Computed values

When RhPdIn2 intermetallic in No. 123 (P4/mmm atomic arrangement with 33% mixed pairs) is calculated with PBEsol, the calculated band-gap energy is 0.00 eV.

We ran r2SCAN on Sc4FePt in C2/c and found that its Sc 3d partial density of states at the Fermi level per eV per Sc atom is 0.63, its Fe 3d partial density of states at the Fermi level per eV per Fe atom is 0.67 and its Pt 5d partial density of states at the Fermi level per eV per Pt atom is 0.12.

When cubic LaRh2 (100) grown on rhombohedral Bi2Te3 (0001) is calculated with r²SCAN+rVV10 (remark: this method failed a lab check: work of separation), the work of separation (WoS) is 1.95 J/m^2.

We ran r²SCAN shifted to the HSE06 gap on the barium lanthanum indium sulfide BaLa2In2S7 in No. 55 and found that its a-axis refractive index at 589 nm is 2.67, its refractive index nb at 589 nm is 2.69 and its c-axis refractive index at 589 nm is 2.67.